SevenNet-l3i5 (machine-learned potential) gives cubic Ti6Sn2O in Fm-3m a cell volume of 582.7 Å³ and a number of atoms in the cell of 36. r2SCAN+rVV10 gives cubic Hf3GeO8 in Pm-3m a cell volume (Z = 1) of 122.9 Å³. r²SCAN predicts that SrCaF in P4/nmm has a cell volume of 199.6 Å³ and a number of formula units Z of 2. SevenNet-l3i5 (machine-learned potential) gives orthorhombic LaGdCuO4 in Cmmm a cell volume of 386.9 Å³ and a number of formula units Z of 4. r2SCAN+rVV10 predicts that rhombohedral TlLuSe2 in R-3m has a cell volume (hexagonal axes, Z = 3) of 328.8 Å³ and a volume per atom of 27.40 Å³. r2SCAN+rVV10 gives monoclinic Li3TcO5 in P21/m a cell volume (18 atoms) of 198.0 Å³. r²SCAN predicts that orthorhombic Ba3Pd3Ga2SiGe6 in Fmm2 has a cell volume of 1297 Å³ and a number of formula units Z of 4. PBE+U gives triclinic MnAs3O9 in P-1 a cell volume of 433.2 Å³ and a number of atoms in the cell of 26. r²SCAN predicts that monoclinic Al2Ge2O7 in C2/c has a cell volume of 504.7 Å³ and a number of atoms in the cell of 44. r2SCAN+rVV10 predicts that tetragonal ZrCo4Ge6 in I-42m has a cell volume (Z = 2) of 320.1 Å³. r²SCAN gives orthorhombic BaPa2VN5 in Immm a cell volume of 259.0 Å³ and a number of formula units Z of 2. RPBE predicts that monoclinic GePdNi2Si4 in Pm has a cell volume (8 atoms) of 123.2 Å³ and a volume per atom of 15.41 Å³.